Tl2CdSnSe4 (space group I-42m) | r²SCAN+rVV10 | magnetic moment 0.00 μB/formula unit
W$_4$Sb$_3$As$_3$Te$_2$Se$_6$ (space group P3) | r²SCAN+rVV10 | magnetic moment 0.00 μB per formula unit
MnH2Se2 (space group No. 12) | r²SCAN+rVV10 | total spin moment 3.0 μB per formula unit
RbFeCl3 (space group No. 194) | r²SCAN (remark: another spin order may be lower) | magnetic moment per formula unit 4.0 μB